First-principles data

wurtzite zinc monoxide in No. 186, S_O-Al_Zn pair by HSE06 -> total spin moment for q = +1 0 μB
V3B4 in No. 71 by r2SCAN -> average linear coefficient of thermal expansion (CTE) at 100 K 1.2 10⁻⁶/K, average linear coefficient of thermal expansion (CTE) at 200 K 3.7 10⁻⁶/K, average linear coefficient of thermal expansion (CTE) at 300 K 5.4 10⁻⁶/K, average linear coefficient of thermal expansion (CTE) at 400 K 6.4 10⁻⁶/K, average linear coefficient of thermal expansion (CTE) at 500 K 7.0 10⁻⁶/K, average linear coefficient of thermal expansion (CTE) at 700 K 7.6 10⁻⁶/K
Rb2Al2Si3S10 in No. 43 by r2SCAN+rVV10 -> atomic volume 25 Å3/atom
brownmillerite Sr2In2O5 in Ima2, (211) surface by r2SCAN -> surface energy σ 1.2 J/m²
Ag4Au3Sn in No. 71 by r2SCAN -> reflectivity at 450 nm 58 %, reflectivity at 550 nm 77 %, reflectivity at 633 nm 83 %, reflectivity at 650 nm 84 %
SrAg2PuCl8 in No. 2 by r2SCAN+U -> net magnetization 0.0 μ_B/atom
RbSiH3 in P21/m by r2SCAN -> electron density-of-states effective mass 0.79 m₀, effective density of states in the conduction band at 300 K 1.8e+19 per cm³, energy offset of the second conduction band from the first 0.76 eV, hole effective mass 1.2 m₀, density of states effective mass of holes 1.4 m₀, effective valence band density of states (300 K) 4.2e+19 per cm³
Ca2Zn3Al6 in No. 189 by r2SCAN -> net magnetization 0.0 μ_B/atom